compound & symmetry & functional & result \\
\hline
Zr$_2$FePbO$_6$ & P4/mmm & MACE-MPA-0 (machine-learned potential) & unit cell volume 145.8 Å³; number of atoms in the cell 10 \\
Sc$_2$SbAs & R-3m & r2SCAN+rVV10 & unit cell volume (hexagonal axes) 271.4 Å³; number of atoms in the cell 12; volume per atom 22.62 Å³ \\
Ru$_2$MnTi & P4/mmm & DFT (r2SCAN) & unit cell volume 55.59 Å³; number of atoms in the cell 4 \\
PtW$_3$S$_6$Se$_2$ & P3m1 & rev-vdW-DF2 & unit cell volume 227.9 Å³; number of atoms in the cell 12 \\
Pt$_4$CaP$_6$ & C2/c & DFT (r2SCAN) & unit cell volume 751.5 Å³; number of atoms in the cell 44 \\
AlCo$_3$Fe$_4$ & P4/mbm & DFT (r2SCAN) & unit cell volume 367.4 Å³; number of formula units Z 4 \\
BaPb2Sc4O9 & R-3m & hybrid DFT (HSE06) & unit cell volume (hexagonal axes, 48 atoms) 678.6 Å³ \\
AgP$_2$ & P2$_1$/c & DFT (PBE) & unit cell volume (12 atoms) 231.5 Å³ \\
NbAl3 & R-3m & BEEF-vdW & unit cell volume (hexagonal axes) 190.9 Å³; number of atoms in the cell 12 \\
In$_2$Co & I4/mcm & optB88-vdW & unit cell volume 231.5 Å³; number of atoms in the cell 12; volume per atom 19.30 Å³ \\
BAlAsSb & R3m & r2SCAN+D3(BJ) & unit cell volume (hexagonal axes) 245.3 Å³; number of atoms in the cell 12; volume per atom 20.44 Å³ \\
SnPdY & F-43m & DFT (r2SCAN) & unit cell volume 289.3 Å³; number of formula units Z 4; volume per atom 24.11 Å³ \\